Calculated properties

Tl2FeRhO6 (space group R3) by r2SCAN+U → energy above the hull (EAH) 62 meV/atom, density of states at the Fermi energy 0.03 per eV per atom, bare Sommerfeld coefficient 0.6 mJ/(mol K²), mass density 9.39 g/cm^3, formation energy E_f calculated with spin–orbit coupling (SOC) -1.067 eV per atom